1. KVN2 (I-42d, no. 122): r2SCAN+rVV10 cell volume V (16 atoms) 250.4 Å³
2. Ba2AgSb (R3m, no. 160): WC cell volume V (hexagonal axes) 495.2 Å³, number of formula units Z 3
3. Ru5Ni (P-6m2, no. 187): SevenNet-0 (machine-learned potential) cell volume V 79.86 Å³, number of atoms in the cell 6, volume per atom 13.31 Å³
4. Mg14MnSn (Amm2): r2SCAN cell volume V 703.0 Å³, number of atoms in the cell 32, volume per atom 21.97 Å³